DFT results

r²SCAN run on La2AgHg (No. 225) finished: Poisson's ratio (Hill average) = 0.366, longitudinal speed of sound in a polycrystal = 3.013 km/s, transverse speed of sound in a polycrystal = 1.386 km/s, elastic Debye temperature = 151.7 K
LDA run on rock-salt SrO (Fm-3m) finished: Poisson's ratio (Hill average) = 0.246, longitudinal speed of sound in a polycrystal = 6.000 km/s, transverse speed of sound in a polycrystal = 3.483 km/s, elastic Debye temperature = 454.3 K [expt.: Poisson's ratio = 0.21 (cubic, polycrystal, 293 K), longitudinal speed of sound = 5.817 km/s (rock salt, single crystal, 298 K, Hill average from single-crystal constants, ultrasonic pulse), transverse speed of sound = 3.43 km/s (300 K, Hill average of single-crystal elastic constants), Debye temperature = 446 K (rock salt, calorimetric, from very high temperature heat capacity)]
PBEsol run on RaO (Fm-3m) finished: Poisson's ratio (Hill average) = 0.298, longitudinal speed of sound in a polycrystal = 3.588 km/s, transverse speed of sound in a polycrystal = 1.925 km/s, elastic Debye temperature = 225.6 K
PBEsol run on TaWMo2 (Cmmm) finished: Poisson's ratio (Hill average) = 0.307, longitudinal speed of sound in a polycrystal = 5.454 km/s, transverse speed of sound in a polycrystal = 2.875 km/s, elastic Debye temperature = 380.4 K
PBEsol run on W3Ir (No. 223) finished: Poisson's ratio (Hill average) = 0.312, longitudinal speed of sound in a polycrystal = 5.145 km/s, transverse speed of sound in a polycrystal = 2.689 km/s, elastic Debye temperature = 360.3 K
PBEsol run on Y3SiC (No. 221) finished: Poisson's ratio (Hill average) = 0.200, longitudinal speed of sound in a polycrystal = 6.195 km/s, transverse speed of sound in a polycrystal = 3.794 km/s, elastic Debye temperature = 449.2 K